According to PET-OMat-S (machine-learned potential), Ag<sub>2</sub>YInI<sub>6</sub> in R3, No. 146 has a volume of the unit cell (hexagonal axes, Z = 3) of 1161 Å³. According to r²SCAN+D3(BJ), C5H10F6N2O4Se2 in P21/c has a conventional cell volume (Z = 4) of 1283 Å³. According to r2SCAN, Sc<sub>6</sub>AlInN<sub>8</sub> in Pmm2, No. 25 has a volume of the conventional unit cell of 180.1 Å³ and a number of formula units Z of 1. At the SevenNet-l3i5 (machine-learned potential) level, Pb<sub>6</sub>HgZnSe<sub>8</sub> in P2/m, No. 10 shows a unit cell volume of 474.2 Å³, a number of atoms in the cell of 16 and a volume per atom of 29.64 Å³. At the r2SCAN level, ZnHgTi<sub>2</sub>O<sub>6</sub> in R3, No. 146 shows a cell volume (hexagonal axes) of 336.4 Å³ and a number of formula units Z of 3. According to r2SCAN, La2NiAu2 in C2/m has a conventional cell volume (20 atoms) of 484.1 Å³. According to HSE06, pirquitasite (Ag<sub>2</sub>ZnSnS<sub>4</sub>) in I-4, No. 82 has a cell volume of 372.6 Å³, a number of atoms in the cell of 16 and a volume per atom of 23.29 Å³. According to r2SCAN, CdHg<sub>4</sub>Se<sub>2</sub>Te<sub>3</sub> in C2/m, No. 12 has a unit cell volume of 535.4 Å³ and a number of formula units Z of 2. At the r2SCAN level, CaRe<sub>2</sub>O<sub>6</sub> in Pmc2<sub>1</sub>, No. 26 shows a cell volume V of 221.4 Å³ and a number of formula units Z of 2. According to r²SCAN+rVV10, AuInS<sub>2</sub> in I-42m, No. 121 has a volume of the conventional unit cell of 402.9 Å³ and a number of formula units Z of 4. At the PBEsol level, Ag<sub>5</sub>Au<sub>3</sub>Al<sub>6</sub> in Amm2, No. 38 shows a unit-cell volume of 451.8 Å³ and a number of formula units Z of 2. According to r2SCAN, K2ZnCr4O14·2H2O in P-1 has a cell volume (Z = 1) of 362.3 Å³ and a volume per atom of 13.42 Å³. According to LDA, In<sub>4</sub>PAs<sub>2</sub>Sb in Amm2, No. 38 has a unit cell volume of 448.7 Å³ and a number of atoms in the cell of 16. According to r2SCAN, MgWN<sub>2</sub> in P6<sub>3</sub>mc, No. 186 has a cell volume V of 86.58 Å³ and a number of atoms in the cell of 8. According to r2SCAN, Ta<sub>4</sub>TcC<sub>4</sub> in I4/m, No. 87 has a unit cell volume (18 atoms) of 212.8 Å³. According to r²SCAN+rVV10, Sn<sub>3</sub>SiC<sub>2</sub> in P3m1, No. 156 has a unit cell volume of 112.7 Å³, a number of formula units Z of 1 and a volume per atom of 18.78 Å³. According to MACE-MPA-0 (machine-learned potential), Ga<sub>4</sub>AlIn<sub>3</sub>O<sub>12</sub> in R3, No. 146 has a cell volume (hexagonal axes) of 657.9 Å³, a number of formula units Z of 3 and a volume per atom of 10.96 Å³. According to vdW-DF3-opt1, SrCd<sub>2</sub>PbTeSe<sub>3</sub> in Pm, No. 6 has a volume of the conventional unit cell of 249.4 Å³ and a number of formula units Z of 1. According to HSE06, SrZn2Y in Fm-3m has a unit-cell volume of 419.7 Å³ and a number of atoms in the cell of 16. At the MACE-MPA-0 (machine-learned potential) level, Y<sub>2</sub>HfO<sub>5</sub> in Cmcm, No. 63 shows a volume of the conventional unit cell of 508.4 Å³, a number of formula units Z of 4 and a volume per atom of 15.89 Å³. At the MS2 level, Si6GeSn5 in P3m1 shows a unit cell volume (12 atoms) of 311.7 Å³. According to AM05, PbS in P6<sub>3</sub>mc, No. 186 has a conventional cell volume (Z = 2) of 127.2 Å³ and a volume per atom of 31.79 Å³. According to SevenNet-l3i5 (machine-learned potential), Sr<sub>3</sub>CaCl<sub>4</sub>Br<sub>4</sub> in Cm, No. 8 has a cell volume of 792.8 Å³ and a number of formula units Z of 2. According to PBE, Y7Pt3 in P63mc has a volume of the unit cell of 539.2 Å³ and a number of atoms in the cell of 20.